Simulation summary

- cubic ZrOS, O self-interstitial: HSE06 (remark: further charges may be stable) charge-state transition level (+2/0) referenced to the VBM 0.56 eV, charge-state transition level (+2/0) under the CBM 2.98 eV, charge-state transition level (0/−2) referenced to the VBM 2.91 eV, charge-state transition level (0/−2) under the CBM 0.63 eV
- Bi2Ni2O5 (P-1): r2SCAN+U+rVV10 maximum local moment m_max 1.67 Bohr magnetons, μ_0M_s 0.00 T, energy of the lowest non-ferromagnetic order relative to the ferromagnetic state -55 meV per magnetic atom
- monoclinic SnZnCu2Te2Se2 (C2): a search for surface states (r2SCAN) (remark: may differ on a face or cut of like energy; a narrow gap among heavy atoms, without spin-orbit coupling) calculated total extent of surface states into the band gap 0.13 eV
- monoclinic TaLa2S6 (P21/c): r2SCAN DOS(E_F) (with SOC) 0.47 per eV per atom, cohesion energy calculated with SO coupling 5.40 eV/atom
- rhombohedral WCsBr6 (R3m): r2SCAN+U+rVV10 mean W spin magnetic moment including the spin polarization it induces 1 Bohr magnetons
- rhombohedral Mg2BiSbO6 (R3): r2SCAN energy above the convex hull 48 meV per atom, cohesion energy 4.59 eV/atom, crystal density 6.52 g/cm^3, heat of formation with spin-orbit effects included -2.003 eV/atom
- tetragonal Pt3CaAs (P4/nmm): r2SCAN elastic constant C11 213 GPa, elastic constant C12 67.5 GPa, elastic constant C13 124 GPa, elastic constant C33 250 GPa, elastic constant C44 55.4 GPa, elastic constant C66 49.4 GPa
- hexagonal SnPtU (P-62m), uniaxial [1-100] strain of +0.5%: HISS total magnetic moment per atom 1.04 Bohr magnetons per atom
- tetragonal CuNiCo (P4mm), neutral antisite Co on the Ni sublattice (next to 4 Cu and 8 Ni), 54 atoms per supercell: BEEF-vdW (remark: doubtful) cell spin magnetic moment 40.66 Bohr magnetons
- AuCr2S4 (Fd-3m): r2SCAN Re ε_r at 633 nm wavelength 10, absorptive part ε_2 of the complex permittivity for 633 nm light 7.1
- monoclinic Hg3Cd3Se2Te4 (Cm), uniaxial [010] strain of +2.4%: Stillinger-Weber (force field) strain-induced change in total energy 2.982 meV per atom, σ (uniaxial, tension positive) 1.247 GPa
- K3V(O2)4 (I-42m): r2SCAN elastic constant C11 90.0 GPa, elastic constant C12 27.0 GPa, elastic constant C13 18.8 GPa, elastic constant C33 59.4 GPa, elastic constant C44 15.0 GPa, elastic constant C66 16.3 GPa
- cubic AlZnAgMg (F-43m): r2SCAN reflectivity (450 nm) 84 %, reflectivity (550 nm) 85 %, reflectivity (633 nm) 85 %, reflectivity (650 nm) 85 %
- a-Zr0.7Si0.3O2 gate dielectric on 4H-SiC: dielectric-dependent PBE0 (remark: a learned potential made the glass) calculated band gap of the dielectric 6.22 eV
- orthorhombic PtBa2H6 (Cmce), electrons as charge carriers: r2SCAN + spin-orbit coupling Seebeck coefficient at 900 K and a carrier concentration of 1e+18 cm⁻³ -703 uV/K, Seebeck coefficient at 900 K and a carrier concentration of 1e+19 cm⁻³ -505 uV/K, Seebeck coefficient at 900 K and a carrier concentration of 1e+20 cm⁻³ -310 uV/K, Seebeck coefficient at 900 K and a carrier concentration of 1e+21 cm⁻³ -139 uV/K
- monoclinic NbLi3O4 (P2/c), electrons as charge carriers: HSE06 + spin-orbit coupling Seebeck coefficient at 900 K and a carrier concentration of 1e+18 cm⁻³ -796 uV/K, Seebeck coefficient at 900 K and a carrier concentration of 1e+19 cm⁻³ -598 uV/K, Seebeck coefficient at 900 K and a carrier concentration of 1e+20 cm⁻³ -400 uV/K, Seebeck coefficient at 900 K and a carrier concentration of 1e+21 cm⁻³ -210 uV/K
- BaSr3Pd (Cmc21): PBEsol formation energy from the elements -0.27 eV/atom
- rhombohedral FeBO3(10-14) on a trigonal SrGeTeO6(11-22) substrate: r2SCAN+rVV10 with HSE06 band edges valence band offset E_v(FeBO3) − E_v(SrGeTeO6) 0.58 eV, conduction band offset E_c(FeBO3) − E_c(SrGeTeO6) -0.94 eV
- Ag2NiSnS4 (I-4): mBEEF (remark: doubtful: it includes the strain energy of another functional's geometry) formation energy from the elements -0.24 eV/atom
- hexagonal perovskite WCr2Ba3O9: r2SCAN+U and PBEsol+U strongest IR peak position 521 cm-1, IR intensity of the most intense mode 3772 km/mol, IR intensity summed over all modes 16412 km/mol, highest polar LO phonon frequency 726 cm-1
- Ga3AlO6 (R-3), Al vacancy, in the growth that favours it most: r2SCAN with HSE06 band edges defect formation energy with E_F halfway between the VBM and CBM 3.99 eV
- Sr5YO6 (C2/m): r2SCAN total magnetic moment per atom 0.00 Bohr magnetons per atom
- triclinic AuSrF5 (P-1), at the lattice parameters of CaAuF5: PBEsol softest optical mode frequency at q = 0 (negative if unstable) -162.4 cm-1, mean electronic dielectric constant ε_∞ 2.356, direction-averaged n(0) 1.535
- rhombohedral Fe4C3O (R-3m): PBEsol density of electronic states g(E) within roughly 0.2 eV on either side of the Fermi level 0.896 states/eV per atom, spin polarisation near the Fermi level -43.24 %, highest spin magnetic moment among all atomic sites 0.781 Bohr magnetons